{"compound": "Sb2S3", "space_group": "#12", "system": "Sb-on-S antisite, 4i Wyckoff site with reduced coordinates (0.13, 0, 1.07)", "method": "r2SCAN+rVV10 with HSE06 band edges", "remark": "further charges may be stable", "emission width at 300 K (electron capture at charge 0) [eV]": 0.36}
{"compound": "La2O2Te", "space_group": "#139", "system": "Te self-interstitial", "method": "r2SCAN with HSE06 band edges", "emission width at 300 K (electron capture at charge +1) [eV]": 0.32}
{"compound": "marcasite FeTe2", "space_group": "#58", "system": "Te vacancy", "method": "r2SCAN with HSE06 band edges", "remark": "further charges may be stable", "emission width at 300 K (hole capture at charge -2) [eV]": 0.19}
{"compound": "NaLi2CuBr4", "space_group": "I-42m", "system": "Li vacancy", "method": "r2SCAN+rVV10 with HSE06 band edges", "remark": "further charges may be stable", "emission width at 300 K (electron capture at charge 0) [eV]": 0.36}
{"compound": "4H-SiC", "system": "substitutional Fe on the C site, site at 0 0 0.19, multiplicity 2, Wyckoff letter a", "method": "r2SCAN with HSE06 band edges", "emission width at 300 K (hole capture at charge 0) [eV]": 0.46}
{"compound": "Ga8SbAs7", "space_group": "F-43m", "system": "As on Ga's site, site 16e at 0.13 0.13 0.13", "method": "r2SCAN with HSE06 band edges", "remark": "further charges may be stable", "emission width at 300 K (hole capture at charge 0) [eV]": 0.19}
{"compound": "Be2Ge2AsP3", "space_group": "#5", "system": "substitutional Sb on the Ge site", "method": "r2SCAN with HSE06 band edges", "emission width at 300 K (hole capture at charge 0) [eV]": 0.27}
{"compound": "beta-Ga2O3", "space_group": "#12", "system": "substitutional C on the O site, 4i Wyckoff site with reduced coordinates (0.5, 0, 0.76)", "method": "r2SCAN with HSE06 band edges", "remark": "further charges may be stable", "emission width at 300 K (electron capture at charge +1) [eV]": 0.81}
{"compound": "Au2(SeO3)2(SeO4)", "space_group": "#36", "system": "substitutional Co on the Au site", "method": "r2SCAN+rVV10 with HSE06 band edges", "emission width at 300 K (electron capture at charge +1) [eV]": 0.42}
{"compound": "Sc6WO12", "space_group": "R-3", "system": "interstitial O", "method": "r2SCAN with HSE06 band edges", "emission width at 300 K (electron capture at charge +1) [eV]": 0.64}
{"compound": "rutile GeO2", "space_group": "P42/mnm", "system": "Ge vacancy", "method": "r2SCAN with HSE06 band edges", "remark": "further charges may be stable", "emission width at 300 K (electron capture at charge -1) [eV]": 0.45}
{"compound": "La3CuGeS7", "space_group": "#173", "system": "substitutional Sb on the Ge site", "method": "r2SCAN with HSE06 band edges", "emission width at 300 K (hole capture at charge 0) [eV]": 0.40}
{"compound": "Sr2CaO3", "space_group": "#164", "system": "substitutional Li on the Ca site", "method": "r2SCAN with HSE06 band edges", "emission width at 300 K (electron capture at charge 0) [eV]": 0.57}
{"compound": "Ag2SiO3", "space_group": "#19", "system": "substitutional Al on the Si site", "method": "r2SCAN with HSE06 band edges", "remark": "further charges may be stable", "emission width at 300 K (electron capture at charge 0) [eV]": 0.47}
{"compound": "orthorhombic Ta3N5", "system": "substitutional Fe on the Ta site, crystallographic site 8f, atomic coordinates (0, 0.13, 0.56)", "method": "r2SCAN with HSE06 band edges", "remark": "further charges may be stable", "emission width at 300 K (hole capture at charge -2) [eV]": 0.46}
{"compound": "Sr3GeO5", "space_group": "#130", "system": "Sr self-interstitial", "method": "r2SCAN with HSE06 band edges", "remark": "further charges may be stable", "emission width at 300 K (hole capture at charge 0) [eV]": 0.71}